Calculated properties

Rb2TcCl6 (Fm-3m) by r2SCAN+rVV10 => net spin moment 0.0 Bohr magnetons per atom